DFT results

DFT-HSE06 run on AlGa2InP4 (space group Amm2) finished: unit-cell volume (16 atoms) = 346.5 Å³, volume per atom = 21.66 Å³